Calculated properties

r2SCAN predicts that orthorhombic lithium tetrahydridogallate (space group C2221) has a net moment of 0.00 μB/formula unit.
LDA (VWN) gives rhombohedral manganese ditelluride (space group R-3m) a net moment per formula unit of 2.99 μB.
r2SCAN predicts that cubic V3NiO6 (space group Ia-3) has a magnetic moment of 3.0 μB per formula unit.
r2SCAN predicts that rock-salt scandium monosulfide (space group Fm-3m) has a total magnetic moment per formula unit of 0.00 μB.
HSE06 predicts that tetragonal silver hexafluorotantalate (space group P42/mcm) has a total spin moment per formula unit of 0.00 μB.
HSE06 gives tetragonal NbSiO4 (space group I41/amd) a magnetic moment of 0.00 μB per formula unit.
r2SCAN gives CoHf2N4 (space group Fd-3m) a magnetic moment per formula unit of 0.00 μB.
r²SCAN+rVV10 gives orthorhombic BaTlI3 (space group Pnma) a magnetic moment of 0.00 μB/formula unit.
r2SCAN gives tetragonal BiMgSc2 (space group P4/mmm) a magnetic moment of 0.00 μB/formula unit.
r2SCAN gives tetragonal FeVSrP2 (space group I-4m2) (remark: doubtful; another spin order may be lower) a magnetic moment per formula unit of 1.02 μB.
r2SCAN gives cubic GaTlLiKF6 (space group F-43m) a total magnetic moment of 0.00 μB/formula unit.
r²SCAN+rVV10 predicts that tetragonal BiBeNi2 (space group P4/nmm) has a net magnetic moment of 0.00 μB per formula unit.
r2SCAN predicts that Sc3GaO4 (space group P-3m1) has a total magnetic moment of 0.00 μB per formula unit.
r²SCAN+rVV10 predicts that cubic Co5O8 (space group F-43m) has a total magnetic moment of 5.00 μB per formula unit.
r2SCAN gives orthorhombic MoZn3O5 (space group Pca21) a magnetic moment of 0.00 μB per formula unit.
r²SCAN+D4 predicts that orthorhombic GaSeCl (space group Pnnm) has a net magnetic moment of 0.00 μB per formula unit.
r2SCAN gives tetragonal MnTl2Br2Cl4 (space group I4/mmm) (remark: another spin order may be lower) a total magnetic moment of 3.00 μB per formula unit.
r2SCAN gives CaVO3 (space group Cmcm) (remark: another spin order may be lower) a magnetic moment of 1.0 μB/formula unit.
r²SCAN+U predicts that Rb12U5IBr36 (space group P-1) (remark: the magnetic order is undecided) has a magnetic moment of 7.00 μB per formula unit.
r²SCAN+rVV10 predicts that rhombohedral AuLaO2 (space group R-3m) has a total spin moment of 0.00 μB per formula unit.
r2SCAN predicts that tetragonal Pd14CrSc (space group P4/mmm) has a total spin moment per formula unit of 0.00 μB.
r2SCAN gives tetragonal Pt3BaSi (space group P4mm) a total spin moment of 0.00 μB/formula unit.
r2SCAN gives orthorhombic Ga3IrY3 (space group Cmcm) (remark: the magnetic order is undecided) a total magnetic moment of 0.43 μB/formula unit.
BEEF-vdW gives monoclinic Al4FeMnMo6C4 (space group Cm) (remark: another spin order may be lower) a net moment of 2.70 μB per formula unit.
r²SCAN+rVV10 predicts that monoclinic chlorine monofluoride (space group Cm) has a net moment of 0.00 μB/formula unit.
r2SCAN gives orthorhombic dititanium nitride (space group Cmcm) a total magnetic moment per formula unit of 0.00 μB.
r2SCAN predicts that rhombohedral Ni2Fe3 (space group R-3m) has a magnetic moment of 10.22 μB/formula unit.
PBE gives orthorhombic Tc2Mo2AcGe2 (space group Cmmm) a magnetic moment per formula unit of 0.00 μB.
r2SCAN gives LaCuGe3 (space group I4mm) a magnetic moment per formula unit of 0.00 μB.
r2SCAN predicts that monoclinic strontium dialuminate (space group C2/c) has a magnetic moment of 0.00 μB per formula unit.
r²SCAN+rVV10 predicts that K2AgCoF6 (space group P21/c) has a net moment of 0.00 μB/formula unit.
LDA (VWN) gives CrFe2Pd (space group Fm-3m) (remark: not the ground state; doubtful) a net magnetic moment of 2.65 μB per formula unit.